Within BEEF-vdW, HfZr$_{3}$Ta$_{4}$N$_{4}$ [#107] is found to have a unit-cell volume of 349.5 Å³ and a number of atoms in the cell of 24.
Within DFT (r2SCAN), Au5Zn2 [C2/c] is found to have a cell volume (28 atoms) of 465.1 Å³.
GaS [#58] was studied in DFT (PBEsol), where its volume of the conventional unit cell equals 175.9 Å³ and its number of formula units Z equals 4.
Within DFT (PBE), Ti$_{2}$SnC MAX phase is found to have a volume of the unit cell (8 atoms) of 120.5 Å³.
zinc-blende ZnO was studied in DFT (r2SCAN), where its volume of the conventional unit cell equals 94.85 Å³ and its number of formula units Z equals 4.
SrCaMgP$_{2}$ [#36] was studied in DFT (r2SCAN), where its cell volume V (20 atoms) equals 504.6 Å³.
KSr$_{2}$CoO$_{4}$ [#15] was studied in r2SCAN+U, where its cell volume (32 atoms) equals 521.6 Å³.
SrAg$_{4}$In$_{2}$Al [#166] was studied in DFT (r2SCAN), where its unit cell volume (hexagonal axes) equals 535.7 Å³ and its number of atoms in the cell equals 24.
Within hybrid DFT (HSE06), ScRhCuZn [#216] is found to have a cell volume V of 240.4 Å³, a number of atoms in the cell of 16 and a volume per atom of 15.03 Å³.
Within DFT (r2SCAN), TiVH$_{3}$ [#25] is found to have a volume of the conventional unit cell (Z = 2) of 77.00 Å³.
NiV2O6 [Amm2] was studied in SevenNet-0 (machine-learned potential), where its volume of the conventional unit cell equals 278.2 Å³ and its number of formula units Z equals 2.
K$_{6}$OTe$_{2}$ [#225] was studied in MACE-MPA-0 (machine-learned potential), where its unit cell volume equals 1307 Å³ and its number of atoms in the cell equals 36.
Within DFT (PBEsol), Cu$_{2}$FeSnSe$_{4}$ [#121] (remark: not the ground state) is found to have a volume of the unit cell (16 atoms) of 355.7 Å³.
Within r2SCAN+rVV10, NaCu$_{4}$As$_{2}$ [#166] is found to have a unit-cell volume (hexagonal axes) of 333.5 Å³ and a number of atoms in the cell of 21.
CaZnO$_{2}$ [#156] was studied in DFT-LDA, where its cell volume V equals 55.77 Å³, its number of formula units Z equals 1 and its volume per atom equals 13.94 Å³.
In$_{3}$GaP$_{4}$ [#160] was studied in PET-OMat-S (machine-learned potential), where its conventional cell volume (hexagonal axes) equals 601.2 Å³ and its number of formula units Z equals 3.